Ba2TiVO6 (I4mm)
functional: r²SCAN
ρ_calc: 6.09 g/cm3
energy above the convex hull of competing phases: 46 meV atom⁻¹
cohesive energy (E_coh): 6.22 eV/atom

BiWN3 (R3c)
functional: r²SCAN
ρ_calc: 10.96 g/cm3
cohesive energy (E_coh): 4.89 eV/atom

K2PtAs2 (Cmcm)
functional: r²SCAN
ρ_calc: 5.00 g/cm3
cohesive energy (E_coh): 3.25 eV/atom

ordered NaHg0.5Cd0.5 (F-43m)
functional: r²SCAN
ρ_calc: 6.35 g/cm3
cohesive energy (E_coh): 1.10 eV/atom
electronic DOS g(EF): 0.39 per eV per atom

Sr3NPo (Pm-3m)
functional: r2SCAN+rVV10
ρ_calc: 5.63 g/cm3
energy above the convex hull of competing phases: 93 meV atom⁻¹
cohesive energy (E_coh): 3.66 eV/atom
electronic DOS g(EF): 0.38 per eV per atom

NbKrBr5 (P-1)
functional: r2SCAN+rVV10
ρ_calc: 4.22 g/cm3
energy above the convex hull of competing phases: 8 meV atom⁻¹
cohesive energy (E_coh): 2.90 eV/atom

Li4TaB4 (P-3m1)
functional: r²SCAN
ρ_calc: 3.60 g/cm3
energy above the convex hull of competing phases: 1 meV atom⁻¹
cohesive energy (E_coh): 4.74 eV/atom
electronic DOS g(EF): 0.25 per eV per atom

CoRh2Pt2 (I4/mmm)
functional: r²SCAN
ρ_calc: 15.64 g/cm3
cohesive energy (E_coh): 5.47 eV/atom
electronic DOS g(EF): 1.204 per eV per atom

NiZr2NbTe6 (P-1)
functional: r²SCAN
ρ_calc: 6.22 g/cm3
cohesive energy (E_coh): 4.40 eV/atom
electronic DOS g(EF): 0.375 per eV per atom

ScCo2Zn3 (P6/mmm), treated as non-magnetic
functional: r²SCAN
ρ_calc: 7.09 g/cm3
cohesive energy (E_coh): 3.05 eV/atom
electronic DOS g(EF): 1.353 per eV per atom

CsNiO2 (C2/c)
functional: r2SCAN+U
ρ_calc: 4.21 g/cm3
energy above the convex hull of competing phases: 10 meV atom⁻¹

Ba3LaP3 (R3c)
functional: r2SCAN+rVV10
ρ_calc: 4.90 g/cm3
energy above the convex hull of competing phases: -17 meV atom⁻¹
cohesive energy (E_coh): 4.51 eV/atom

YPaPt4 (Cmcm)
functional: r²SCAN
ρ_calc: 15.63 g/cm3
energy above the convex hull of competing phases: -10 meV atom⁻¹
cohesive energy (E_coh): 6.73 eV/atom
electronic DOS g(EF): 0.46 per eV per atom

Mn4Ni5Sb4 (R3m)
functional: r²SCAN
ρ_calc: 7.95 g/cm3
energy above the convex hull of competing phases: 38 meV atom⁻¹
cohesive energy (E_coh): 3.88 eV/atom
electronic DOS g(EF): 0.35 per eV per atom

TlMoO3 (Fd-3m)
functional: r²SCAN
ρ_calc: 7.97 g/cm3
energy above the convex hull of competing phases: 82 meV atom⁻¹
cohesive energy (E_coh): 4.97 eV/atom
electronic DOS g(EF): 0.54 per eV per atom

NaHgSb (F-43m)
functional: r²SCAN
ρ_calc: 6.86 g/cm3
energy above the convex hull of competing phases: 67 meV atom⁻¹
cohesive energy (E_coh): 1.65 eV/atom
electronic DOS g(EF): 0.02 per eV per atom

SnWO4 (stannous tungstate) (Cc)
functional: r²SCAN
ρ_calc: 6.33 g/cm3
cohesive energy (E_coh): 5.74 eV/atom

2H-molybdenum diselenide (P63/mmc)
functional: r²SCAN
ρ_calc: 6.47 g/cm3
energy above the convex hull of competing phases: -243 meV atom⁻¹
cohesive energy (E_coh): 4.31 eV/atom
experiment: density = 6.9 g/cm³ (hexagonal, 298 K), cohesive energy = 4.55 eV per atom (heats of formation)

Sc4ZrAlSi4 (Amm2)
functional: GGA-PBE
ρ_calc: 3.66 g/cm3
electronic DOS g(EF): 0.59 per eV per atom

K4S3 (R-3m)
functional: r2SCAN+rVV10
ρ_calc: 2.00 g/cm3
energy above the convex hull of competing phases: 84 meV atom⁻¹
cohesive energy (E_coh): 2.95 eV/atom

Ba2BC2N2(CN) (R3m)
functional: r²SCAN
ρ_calc: 3.60 g/cm3
energy above the convex hull of competing phases: 359 meV atom⁻¹
cohesive energy (E_coh): 5.74 eV/atom

Rb5InPb8 (R-3m)
functional: r2SCAN+rVV10
ρ_calc: 6.71 g/cm3
energy above the convex hull of competing phases: -12 meV atom⁻¹
cohesive energy (E_coh): 2.55 eV/atom

In2IrO6 (P42/mnm)
functional: r²SCAN
ρ_calc: 7.79 g/cm3
cohesive energy (E_coh): 4.50 eV/atom

VNbN2 (P-6m2)
functional: GGA-PBEsol
ρ_calc: 7.466 g/cm3
⟨dNN⟩: 2.109 Å
unit cell dimension a: 2.837 Å
lattice parameter c: 5.485 Å
mean V-site bond distance (CN = 6): 2.081 Å